Simulation summary

Within r2SCAN+rVV10, β-InSe is found to have a calculated density of 5.44 g/cc, a formation energy ΔE_cp relative to the most competing phases of -41 meV atom⁻¹ and an E_coh of 3.33 eV/atom. In experiments on it, the density is 5.55 g/cm³ (hexagonal).

Within DFT-r2SCAN, tetragonal Na3PS4 is found to have a calculated density of 2.22 g/cc. When Na3PS4 (cubic, I-43m) is measured, the density is 2.2 g/cm³ (approximate value).

IrB (P-6m2) was studied in DFT-r2SCAN, where its calculated density equals 15.67 g/cc, its formation energy ΔE_cp relative to the most competing phases equals 46 meV atom⁻¹, its E_coh equals 6.87 eV/atom and its N(E_F) equals 0.41 per eV per atom.

Within DFT-r2SCAN, Cs2Mg5Ga3 (I4/mmm) is found to have a calculated density of 3.38 g/cc, a formation energy ΔE_cp relative to the most competing phases of 42 meV atom⁻¹, an E_coh of 1.94 eV/atom and a N(E_F) of 0.57 per eV per atom.

GdScCu4 (Pmna) (2 + 2 superlattice) was studied in DFT-PBEsol, where its calculated density equals 7.807 g/cc, its mean NN distance equals 2.538 angstrom, its cell parameter a equals 6.475 angstrom, its b equals 8.401 angstrom, its c-axis lattice parameter equals 7.138 angstrom and its mean Gd–neighbor distance (16 nearest neighbors) equals 3.085 angstrom.

Within DFT-r2SCAN, Sc2WC2 (C2/c) is found to have a calculated density of 7.07 g/cc, a formation energy ΔE_cp relative to the most competing phases of -37 meV atom⁻¹, an E_coh of 6.82 eV/atom and a N(E_F) of 0.39 per eV per atom.

Sc2SiS (I41/amd) was studied in DFT-r2SCAN, where its calculated density equals 3.25 g/cc, its E_coh equals 5.36 eV/atom and its N(E_F) equals 0.175 per eV per atom.

YRh3O6 (Cmmm) was studied in DFT-r2SCAN, where its calculated density equals 7.05 g/cc.

InGa2AlO6 (Cm) was studied in DFT-r2SCAN, where its calculated density equals 5.67 g/cc, its formation energy ΔE_cp relative to the most competing phases equals 47 meV atom⁻¹ and its E_coh equals 5.16 eV/atom.

1T-PdS2 was studied in r2SCAN+D3(BJ), where its calculated density equals 5.439 g/cc, its mean NN distance equals 2.393 angstrom, its cell parameter a equals 3.556 angstrom, its c-axis lattice parameter equals 4.754 angstrom and its average distance from the S site to its 3 nearest neighbors equals 2.393 angstrom. In experiments on PdS2 (orthorhombic, Pbca), the density is 4.71 g/cm³.

amorphous 65Ta2O5-35Al2O3 (mol%) was studied in r2SCAN+rVV10 (remark: a learned potential made the glass), where its mass density (ρ) equals 6.47 g/cc.

Within DFT-r2SCAN, Co66Ta17B11Ga6 metallic glass (remark: a learned potential made the glass) is found to have a mass density (ρ) of 10.771 g/cc, a mean coordination number of 12.195, a mean nearest-neighbour bond distance of 2.535 angstrom and an E_form of -0.013 eV/atom.

Th2NAsO (Cm) was studied in DFT-HSE06, where its calculated density equals 9.568 g/cc, its mean NN distance equals 2.490 angstrom, its cell parameter a equals 13.96 angstrom, its b equals 8.083 angstrom, its c-axis lattice parameter equals 9.886 angstrom and its conventional unit-cell parameter β equals 134.9 degrees.

amorphous 46.3In2O3-19Al2O3-23.1SnO2-11.6ZnO (mol%) was studied in r2SCAN+rVV10 (remark: a learned potential made the glass), where its mass density (ρ) equals 6.115 g/cc, its E-modulus equals 116.563 GPa, its ⟨CN_cation⟩ equals 5.375, its mean nearest-neighbour bond distance equals 2.069 angstrom and its E_form equals -2.085 eV/atom.

Within DFT-r2SCAN, HfPtGe (Pnma) (treated as non-magnetic) is found to have a calculated density of 14.71 g/cc, an E_coh of 6.27 eV/atom and a N(E_F) of 0.05 per eV per atom.

Within rev-vdW-DF2, Ti2Ge (P63/mmc) is found to have a calculated density of 6.02 g/cc, a formation energy ΔE_cp relative to the most competing phases of 47 meV atom⁻¹ and a N(E_F) of 0.26 per eV per atom.

CaMgBe4P4 (P-3m1) was studied in DFT-r2SCAN, where its calculated density equals 2.46 g/cc, its formation energy ΔE_cp relative to the most competing phases equals 3 meV atom⁻¹ and its E_coh equals 3.97 eV/atom.

Na2MgMnF6 (P21/c) was studied in r2SCAN+U, where its calculated density equals 3.35 g/cc and its formation energy ΔE_cp relative to the most competing phases equals 4 meV atom⁻¹.

Within DFT-r2SCAN, SrCa3(CO3)4 (R32) is found to have a calculated density of 2.86 g/cc.

amorphous 41Al2O3-32Ta2O5-27La2O3 (mol%) was studied in r2SCAN+rVV10 (remark: a learned potential made the glass), where its mass density (ρ) equals 5.840 g/cc, its E-modulus equals 87.936 GPa, its ⟨CN_cation⟩ equals 5.589, its mean nearest-neighbour bond distance equals 2.102 angstrom and its E_form equals -3.325 eV/atom.

amorphous Zr54La46 oxide was studied in r2SCAN+rVV10 (remark: a learned potential made the glass), where its mass density (ρ) equals 5.82 g/cc.

Sr2YMn2O7 (P21/m) was studied in r2SCAN+U, where its calculated density equals 5.54 g/cc.

Ge (Pbam) was studied in DFT-r2SCAN, where its calculated density equals 5.077 g/cc, its mean NN distance equals 2.436 angstrom, its cell parameter a equals 7.603 angstrom, its b equals 12.44 angstrom, its c-axis lattice parameter equals 4.018 angstrom and its average distance from the Ge site to its 4 nearest neighbors equals 2.461 angstrom. In the lab, Ge (Fd-3m) shows a density of 5.3 g/cm³ (grey-white form).

Si0.71Sr0.19La0.1O0.5N0.84 glass was studied in r2SCAN+rVV10 (remark: a learned potential made the glass), where its mass density (ρ) equals 3.70 g/cc.

Within DFT-r2SCAN, LiSr6Al6SbO18 (R-3) is found to have a calculated density of 4.14 g/cc, a formation energy ΔE_cp relative to the most competing phases of 48 meV atom⁻¹ and an E_coh of 5.77 eV/atom.

Within DFT-r2SCAN, HfMoN2 (P-6) is found to have a calculated density of 10.89 g/cc, a mean NN distance of 2.089 angstrom, a cell parameter a of 5.239 angstrom, a c-axis lattice parameter of 5.820 angstrom and an average distance from the Hf site to its first coordination shell of 2.183 angstrom.

Within DFT-r2SCAN, TaMnCoAl (F-43m) is found to have a calculated density of 10.42 g/cc, a formation energy ΔE_cp relative to the most competing phases of 59 meV atom⁻¹ and an E_coh of 5.19 eV/atom.

Within DFT-r2SCAN, ThRu3 (R-3m) is found to have a calculated density of 12.46 g/cc, a formation energy ΔE_cp relative to the most competing phases of 89 meV atom⁻¹, an E_coh of 6.39 eV/atom and a N(E_F) of 0.93 per eV per atom.

Within DFT-r2SCAN, Sc4Mg3Fe (P4/mmm) is found to have a calculated density of 2.95 g/cc.

Sr7Cu16ZnO24 (P1) was studied in DFT-r2SCAN, where its calculated density equals 5.53 g/cc, its formation energy ΔE_cp relative to the most competing phases equals 43 meV atom⁻¹ and its E_coh equals 4.46 eV/atom.

Within DFT-r2SCAN, Y4O (Pm-3m) is found to have a calculated density of 5.044 g/cc, a mean NN distance of 2.688 angstrom, a cell parameter a of 4.964 angstrom and a mean Y–neighbor distance (2 nearest neighbors) of 2.739 angstrom.

Ca2Pd3Sb4 (I4/mmm) was studied in DFT-r2SCAN, where its calculated density equals 6.96 g/cc, its formation energy ΔE_cp relative to the most competing phases equals 20 meV atom⁻¹, its E_coh equals 3.73 eV/atom and its N(E_F) equals 0.41 per eV per atom.